Simulation summary

compound & symmetry & case & functional & result \\
\hline
Ba2ScTaS6 & P2_1/c, monoclinic & - & DFT (r2SCAN) & K/G 2.19; longitudinal elastic wave velocity (v_l) 5.04 km/s; v_t 2.69 km/s; mean sound velocity v_m 3.00 km/s; T_Debye 310 K; κ_L,min 0.70 W/mK \\
V2RhIr & Amm2 & - & DFT (r2SCAN) & L* 83; CIELAB a* 1; b* 0.00; CIELAB chroma C* 1 \\
Pr3Cu4Sn4 & Immm & - & DFT (r2SCAN) & average net Bader charge per Pr atom 1.44 e; average net Bader charge per Cu atom -0.33 e; average net Bader charge per Sn atom -0.76 e \\
LaCuHf2N4 & Cmcm & at 300 K & DFT (r2SCAN) & κ_L,a 7.5 W/mK; LTC along the b-axis 4.8 W/mK; κ_L,c 3.6 W/mK \\
Ca2Pd3PtAs4 & P-4m2, tetragonal & - & DFT (r2SCAN) & electronic density of states at the Fermi level N(E_F) 0.41 per eV per atom \\
Rb2SrCd2O4 & C2/m & - & DFT (r2SCAN) & theoretical E_gap 1.76 eV \\
Hf2Pd2AlSb & I-42d, tetragonal & - & DFT (r2SCAN) & electron Fröhlich parameter α_e 0.187; electron-polaron binding energy E_b 4.7 meV; electron polaron effective mass 0.56 m_0; valence-band Fröhlich constant 0.270; E_b (hole polaron) 6.8 meV; polaron-renormalised hole mass 0.90 m_0 \\
CsSrIrH6 & F-43m, cubic & in the unit cell of CsBaIrH6 & DFT (PBEsol) & static k value 18.7 \\